First-principles data

Q: What does r2SCAN give for AlRhRuMn (space group No. 216)?
A: The bare conduction-electron plasma energy Ep is 3.65 eV, the lowest volume plasmon energy Ep is 19.57 eV, the solar absorptance of an opaque sample is 43 %, the visible light transmittance of a 10 nm film is 21 % and the interband ε2 averaged over 800–2500 nm is 32.